Simulation summary

Compound & Symmetry & Case & Theory & Result \\
\hline
Ta5Ru & P4/mmm & - & r2SCAN & convex hull distance ΔE$_{hull}$ 20 meV atom⁻¹; cohesive energy (E$_{coh}$) 7.89 eV per atom; electronic DOS g(E$_F$) 0.72 per eV per atom; band-structure Sommerfeld coefficient γ$_{band}$ 10.14 mJ/(mol K²); ρ 16.19 g cm⁻³; formation energy E$_f$ calculated with spin–orbit coupling (SOC) -0.216 eV per atom \\
V$_2$AlN & P6$_3$/mmc & - & PBEsol+DMFT & coefficient of the T-linear term in the electronic heat capacity 7.104 mJ/(mol K²) \\
Ba$_2$In$_2$Sn$_2$P & C2/m & - & r2SCAN & convex hull distance ΔE$_{hull}$ 98 meV atom⁻¹; cohesive energy (E$_{coh}$) 3.32 eV per atom; electronic DOS g(E$_F$) 0.22 per eV per atom; band-structure Sommerfeld coefficient γ$_{band}$ 3.57 mJ/(mol K²); ρ 5.71 g cm⁻³; formation energy E$_f$ calculated with spin–orbit coupling (SOC) -0.636 eV per atom \\
TaNi$_3$Pt$_4$ & I4/mmm & - & r2SCAN & convex hull distance ΔE$_{hull}$ 29 meV atom⁻¹; cohesive energy (E$_{coh}$) 5.98 eV per atom; electronic DOS g(E$_F$) 0.67 per eV per atom; band-structure Sommerfeld coefficient γ$_{band}$ 12.56 mJ/(mol K²); ρ 17.06 g cm⁻³; formation energy E$_f$ calculated with spin–orbit coupling (SOC) -0.394 eV per atom \\
V2Te3Se & Pm & - & r2SCAN+rVV10 & convex hull distance ΔE$_{hull}$ 80 meV atom⁻¹; cohesive energy (E$_{coh}$) 3.92 eV per atom; electronic DOS g(E$_F$) 0.44 per eV per atom; band-structure Sommerfeld coefficient γ$_{band}$ 6.24 mJ/(mol K²); ρ 6.39 g cm⁻³; formation energy E$_f$ calculated with spin–orbit coupling (SOC) -0.569 eV per atom \\
SrPd$_5$H$_8$ & P1 & - & r2SCAN & convex hull distance ΔE$_{hull}$ 55 meV atom⁻¹; cohesive energy (E$_{coh}$) 3.14 eV per atom; electronic DOS g(E$_F$) 0.08 per eV per atom; band-structure Sommerfeld coefficient γ$_{band}$ 2.5 mJ/(mol K²); ρ 6.57 g cm⁻³ \\
NbFeGe & Amm2 & - & r2SCAN & convex hull distance ΔE$_{hull}$ 19 meV atom⁻¹; cohesive energy (E$_{coh}$) 5.34 eV per atom; electronic DOS g(E$_F$) 0.52 per eV per atom; band-structure Sommerfeld coefficient γ$_{band}$ 3.66 mJ/(mol K²); ρ 8.36 g cm⁻³ \\
MgPd6In & I4mm & - & r2SCAN & convex hull distance ΔE$_{hull}$ 6 meV atom⁻¹; cohesive energy (E$_{coh}$) 4.07 eV per atom; electronic DOS g(E$_F$) 0.76 per eV per atom; band-structure Sommerfeld coefficient γ$_{band}$ 14.32 mJ/(mol K²); ρ 10.35 g cm⁻³ \\
YNiRhGe2 & I-4m2 & - & r2SCAN & convex hull distance ΔE$_{hull}$ 42 meV atom⁻¹; cohesive energy (E$_{coh}$) 5.19 eV per atom; electronic DOS g(E$_F$) 0.49 per eV per atom; band-structure Sommerfeld coefficient γ$_{band}$ 5.80 mJ/(mol K²); ρ 7.85 g cm⁻³ \\
La$_2$FeAlC & P4/mmm & - & PBEsol+DMFT & coefficient of the T-linear term in the electronic heat capacity 15.835 mJ/(mol K²) \\
SrMg$_2$SbBi & P3m1 & - & PBEsol & wavenumber of the lowest-lying optical phonon at the Brillouin zone centre (negative if imaginary) 64.11 cm⁻¹; α$_V$/3 (300 K) 14.59 ppm/K; linear thermal expansion coefficient perpendicular to the c axis at 300 K 12.66 ppm/K; linear expansion coefficient α$_{∥c}$ at 300 K 18.43 ppm/K; Grüneisen coefficient at a temperature of 300 K 1.291; heat capacity C$_p$ at 300 K 121.50 J/(mol K) \\
ScZrRuCo (1 1 0) & F-43m & 4.5 Å slab & PBEsol+DMFT & coefficient of the T-linear term in the electronic heat capacity 6.864 mJ/(mol K²) \\